First-principles data

Calculations on orthorhombic HgGaAlSiAs4(110) [P222] with DFT (r2SCAN) yield a surface energy of 0.56 J/m2.
With DFT (r2SCAN), we obtain for hexagonal ZrAuGa(10-13) [P-6m2] a surface energy of 1.63 J/m2.